Simulation summary

Compound, Symmetry, Case, Method, Remark, Result
Cs2GeO2S, C2/m, -, r²SCAN+rVV10, -, "electrons per atom (filled shells, Cs 5p) 5.9; band centre from the valence band top (filled shells, Cs 5p) -7.15 eV; electrons per atom (filled shells, Ge 4s) 0.7; band centre from the valence band top (filled shells, Ge 4s) -7.20 eV; electrons per atom (filled shells, Ge 4p) 1.4; band centre from the valence band top (filled shells, Ge 4p) -4.46 eV"
PbTe2, I4/mcm, -, r2SCAN meta-GGA, -, shear modulus 16 GPa; Young's modulus 42 GPa
Na6Cl5F, C2/m, -, r2SCAN meta-GGA, -, mean Bader charge (Na) 0.88 e; mean Bader charge (Cl) -0.88 e; mean Bader charge (F) -0.92 e
Th2Zn17-type Pr2Fe17, R-3m, -, r2SCAN meta-GGA, -, states at the Fermi level per eV per atom of its element (Pr 5d) 0.53; states at the Fermi level per eV per atom of its element (Fe 3d) 0.54
glassy Si0.4Al0.31Hf0.29O0.74N0.74, -, -, r²SCAN+rVV10, a learned potential made the glass, electronic dielectric constant 4.06; static dielectric constant 10.9
CdInPSe, R3m, -3% uniaxial strain along [0001], MVS, -, calculated band gap 1.7 eV
Bi2Ga4S9, P21/m, -, DD-RSH-CAM with spin-orbit coupling, -, calculated band gap 2.3 eV
CaGeF6, R-3, "(01-12) facet, top layer F, then 2 F", r2SCAN meta-GGA, -, filled surface states above valence top 0.62 eV; tensile surface stress averaged over directions 0.2 N/m
Y5PdSe4, C2/m, -, r2SCAN meta-GGA, -, elastic constant (C46) -12.4 GPa
CaNiMnO(PO4)2, Pnma, -, r²SCAN+U, -, effective density of valence states at 300 K 6.4e+20 per cm³; distance to the next valence band of its spin 0.00 eV; distance to the valence top of the other spin 0.12 eV
copper(I) chromite (CuCrO2), P63/mmc, -, r²SCAN+U and HSE06, -, strongest infrared line 506 cm-1; strongest infrared line's intensity 1603 km/mol; total infrared intensity 2096 km/mol; highest polar longitudinal frequency 772 cm-1
BaYTe2F, P4/mmm, at 300 K, r²SCAN+rVV10, -, median speed (heat carriers along the worst direction) 2.1 km/s; median lifetime (heat carriers along the worst direction) 2.3 ps
La2WO6, P212121, -, r2SCAN meta-GGA, -, "rms displacement at 298 K (La, a) 0.077 Å; rms displacement at 298 K (La, b) 0.077 Å; rms displacement at 298 K (La, c) 0.076 Å; rms displacement at 298 K (W, a) 0.065 Å; rms displacement at 298 K (W, b) 0.068 Å; rms displacement at 298 K (W, c) 0.067 Å"
CuSnBi, P63mc, at 2 GPa, DFT (PBEsol), -, lowest optical phonon at the zone centre (negative if imaginary) 40.03 cm⁻¹
La3Rh3Ga8, Immm, -, r2SCAN meta-GGA, -, volume 19 Å³/atom
AgBiSCl2, Cmcm, mobile holes (h⁺), r²SCAN+SOC, "The undoped crystal's own electrons and holes change the coefficient by 10 μV/K or more up to 10¹⁹ per cm³ at 900 K, and the second set's often at heavier doping and lower temperature too. Those values hang on the gap, and on giving electrons and holes the same relaxation time. r2SCAN usually makes a gap too narrow. HSE06 gives these bands a gap of 1.55 eV", Seebeck coefficient at 300 K (doping 1e+18 per cm³) 562 μV/K; Seebeck coefficient at 300 K (doping 1e+19 per cm³) 368 μV/K; Seebeck coefficient at 300 K (doping 1e+20 per cm³) 201 μV/K; Seebeck coefficient at 300 K (doping 1e+21 per cm³) 91 μV/K
Pd2Au4In3, C2/c, "(001) facet, 5.1 Å film", r2SCAN meta-GGA, -, mean distance to the nearest neighbour 2.687 Å; distance between the film's outermost nuclei 3.301 Å; shortest distance between two atoms 2.651 Å
LaBO3(101)/BiOF(001) junction, -, -, r²SCAN+rVV10 with HSE06 band edges, -, valence offset (film less substrate) 0.66 eV
Ag3IrF8, C2, -, HSE06 hybrid DFT, -, sizes of the largest moments within atomic spheres (Ir) 0.61 μB; sizes of the largest moments within atomic spheres (Ag) 0.41 μB; sizes of the largest moments within atomic spheres (F) 0.12 μB
theta-Ni2Si, P63/mmc, -, r2SCAN meta-GGA, has imaginary modes; without LO-TO splitting, highest zone-center phonon frequency 409 cm-1
TmRh3C, Pm-3m, -, r2SCAN meta-GGA, -, states at the Fermi level per eV per atom of its element (Tm 5d) 0.010; states at the Fermi level per eV per atom of its element (Rh 4d) 0.10; states at the Fermi level per eV per atom of its element (C 2p) 0.036
CsPrSiO4, P21/m, -, r2SCAN meta-GGA, 4f levels left out, energy above hull 15 meV/atom; density 4.73 g/cm³
MgCdHg2S4, P-4m2, -, DFT (PBEsol), -, calculated band gap 0.6 eV
Mg8Cu2AlZn, P422, "+1% uniaxial strain along [001], other dimensions held", DFT (PBEsol), without LO-TO splitting, highest zone-center phonon frequency 299 cm-1
MgHg2Te3, Cmc21, -, r²SCAN+rVV10 and r²SCAN, -, largest longitudinal e 0.12 C/m²; largest longitudinal d 4.4 pC/N; largest shear d 10.5 pC/N; size of hydrostatic d 1.4 pC/N; largest longitudinal g 35.1 mV m/N; largest thickness coupling k2 0.2 %
RbGdS2, R-3m, at 600 K, r²SCAN+rVV10, -, median free path (heat carriers) 12 nm; median speed (heat carriers) 2.0 km/s; median lifetime (heat carriers) 5.7 ps
SrCu2As2, P4/nmm, -, r2SCAN meta-GGA, -, plasma frequency 4.61 eV; rms Fermi velocity 6.73 ×10⁵ m/s; resistivity times mean free path 16.8 ×10⁻¹⁶ Ω m²; lowest plasma frequency 2.36 eV; highest plasma frequency 5.39 eV; resistivity times mean free path along best axis 12.6 ×10⁻¹⁶ Ω m²
As8Te9, R-3m, -, r²SCAN+rVV10, -, mean Bader charge (As) 0.13 e; mean Bader charge (Te) -0.12 e
Ba2Ti6O13, C2/m, -, r²SCAN+U shifted to the HSE06 gap, -, refractive index at 589 nm (at 31° from a) 1.32; refractive index at 589 nm (at 23° from c) 2.26; refractive index at 589 nm (at 3° from b) 2.50
Na2MnPa2Se6, C2/m, -, r²SCAN+rVV10, -, quadrupole coupling size (Mn) 15.5 MHz; highest NQR line (Mn) 4.55 MHz
strontium manganate(VI) (SrMnO4), P21/c, -, r²SCAN+U, -, elastic constant (C44) 24.9 GPa; elastic constant (C55) 19.7 GPa; elastic constant (C66) 23.0 GPa; elastic constant (C15) -1.0 GPa; elastic constant (C25) -7.6 GPa; elastic constant (C35) -5.4 GPa
CaCu5In, R-3m, -, r2SCAN meta-GGA, -, permittivity at 633 nm (ε1) -14; permittivity at 633 nm (ε2) 11